First-principles data

Tl2PuCl6 (P-3m1, No. 164); PET-OMat-S (machine-learned potential); unit-cell volume: 302.4 Å³; number of formula units Z: 1
NbPtSi (P6_3mc, No. 186); HSE12; unit-cell volume: 91.69 Å³; number of atoms in the cell: 6
CsNaS (P4/nmm, No. 129); PET-OMAD-S (machine-learned potential); unit cell volume: 175.7 Å³; number of formula units Z: 2; volume per atom: 29.28 Å³
MgIn3 (Pm-3m, No. 221); DFT (r2SCAN); unit-cell volume (Z = 1): 96.77 Å³
Ni5AuSn2 (Amm2, No. 38); MACE-MPA-0 (machine-learned potential); volume of the unit cell (Z = 2): 223.1 Å³
BaBeB2O5 (P2_1, No. 4); DFT (r2SCAN); conventional cell volume (18 atoms): 204.7 Å³
TaTiFe4 (F-43m); r2SCAN+rVV10 (remark: doubtful); unit-cell volume: 315.1 Å³; number of atoms in the cell: 24; volume per atom: 13.13 Å³
YOs3B2 (Imma, No. 74); DFT (r2SCAN); volume of the conventional unit cell (24 atoms): 319.9 Å³; volume per atom: 13.33 Å³
benitoite-type BaSi4O9; rigid-ion Morse (force field); volume of the unit cell: 362.1 Å³; number of atoms in the cell: 28; volume per atom: 12.93 Å³
K2MoF5 (C2/c); r2SCAN+rVV10; unit-cell volume (32 atoms): 545.6 Å³; volume per atom: 17.05 Å³
ordered Sc0.5In0.5N (P4/mmm, No. 123); DFT-PBE; unit cell volume (4 atoms): 49.36 Å³
FePd6Au (P4/mmm, No. 123); EAM (force field); unit-cell volume (Z = 1): 117.1 Å³
PbPd3Te4 (Pmmm, No. 47); DFT (LDA); unit cell volume: 229.8 Å³; number of formula units Z: 1; volume per atom: 28.72 Å³
LaAl2Si2 (P-3m1, No. 164); DFT-PBEsol; cell volume V (Z = 1): 106.3 Å³
ZnHg4S4Se (P1, No. 1); PET-OMat-S (machine-learned potential); unit-cell volume: 261.6 Å³; number of atoms in the cell: 10
Ga4AlN5 (I-4m2); PET-MAD-S 1.6 (machine-learned potential); cell volume (20 atoms): 223.7 Å³
ordered GdMg0.5Zn0.5 (Fm-3m, No. 225); DFT-PBE; cell volume: 409.0 Å³; number of atoms in the cell: 16
barium monosilicide (BaSi) (Pnma, No. 62); DFT (r2SCAN); unit cell volume: 250.2 Å³; number of formula units Z: 4
calcium nitride (Ca3N2) (P-3m1, No. 164); r2SCAN+D3(BJ)-ATM; conventional cell volume (5 atoms): 84.28 Å³
Cd3HgTe4 (Fmm2, No. 42); Stillinger-Weber (force field); unit cell volume: 1085 Å³; number of formula units Z: 4; volume per atom: 33.91 Å³
cubic Mn3Ga (Fm-3m, No. 225); DFT-PBEsol; unit-cell volume: 185.9 Å³; number of formula units Z: 4
Ru8B7P (P-6m2); DFT (r2SCAN); cell volume (Z = 1): 168.2 Å³; volume per atom: 10.51 Å³
TiAlMoNi (Cmm2, No. 35); DFT (LDA); conventional cell volume (24 atoms): 320.3 Å³
PdNi4Cu4In3 (P3m1, No. 156); DFT-PBEsol; unit cell volume (12 atoms): 160.5 Å³
NaLaSiSe4 (P21); r2SCAN+rVV10; volume of the unit cell (Z = 2): 372.5 Å³; volume per atom: 26.61 Å³
Sr3Ce2ZrAs6 (C2/m, No. 12); r2SCAN+rVV10; cell volume: 650.9 Å³; number of atoms in the cell: 24
Be2ZnSe3 (Cc); DFT-PBEsol; volume of the unit cell: 446.2 Å³; number of atoms in the cell: 24
HfSSe (P2/m); PBE+D3(BJ); unit-cell volume: 137.6 Å³; number of formula units Z: 2
CuSbBr4 (P2/m, No. 10); MACE-MPA-0+D3(BJ) (machine-learned potential); cell volume V (6 atoms): 170.5 Å³; volume per atom: 28.41 Å³
NiAu2Zn (I-4m2); r2SCAN+rVV10; volume of the unit cell (8 atoms): 117.0 Å³; volume per atom: 14.63 Å³
OsTe2 (Pa-3); vdW-DF3-opt2; unit cell volume (Z = 4): 267.5 Å³
Sr3Zr2Se7 (I4/mmm); PET-OMat-S (machine-learned potential); cell volume: 707.0 Å³; number of formula units Z: 2